Simulation summary

1. LuFeO3 [P63cm]: r2SCAN+U shifted to the HSE06 gap refractive index in the long-wavelength limit 2.10, electronic part of the relative permittivity (εel) 4.43, refractive index at a wavelength of 589 nm 2.19, zero-frequency electronic birefringence Δn(0) 0.090, birefringence at a wavelength of 589 nm 0.104, Abbe number (νd) 15
2. trigonal Ge2O [P-3m1]: SevenNet-l3i5 (machine-learned potential) (remark: doubtful: it relaxed to a cell whose proportions differ from the given one's by over 8%) lowest Γ-point phonon frequency excluding acoustic modes (imaginary reported as negative) -297.9 cm-1
3. MgSc2Se4 [I-4]: LAK electron effective mass 1.34 m_e
4. trigonal Al5GaN5Sb [P3m1]: rSCAN (remark: doubtful: it includes the strain energy of another functional's geometry) E_f -1.29 eV/atom
5. orthorhombic titanium palladium antimonide (Ti6Pd5Sb) [Cmmm]: r²SCAN DOS at the Fermi level 0.74 per eV per atom
6. trigonal B4P3As [P3m1]: GFN1-xTB (tight binding) V/N 12.2 Å3/atom
7. A15 Nb3Ge, -1.5% uniaxial strain along [110]: HSE (remark: doubtful) strain energy Es -2.104 meV/atom
8. tetragonal Ba3GeO5 [I4/mcm]: r²SCAN mean Bader charge on barium atoms 1.56 e, mean Bader charge on germanium atoms 2.34 e, mean Bader charge on oxygen atoms -1.41 e
9. CsSrPSe4 [P21/m]: r2SCAN+rVV10 energy above hull (E_hull) 0.0 meV/atom, cohesive energy of the solid 3.66 eV/atom, density 4.27 g/cm3
10. minium (Pb3O4), +2% biaxial strain in the (100) plane: HSE calculated minimum direct energy gap 2.074 eV
11. orthorhombic Yb-Pd-Ga compound Yb3Pd2Ga9 [Immm]: r²SCAN E_f -0.66 eV/atom
12. Fe2Si [P-3m1], +1% biaxial strain in the (0001) plane, other dimensions held: GGA-PBEsol (remark: without LO-TO splitting) highest-frequency Γ mode without LO–TO splitting 355 cm-1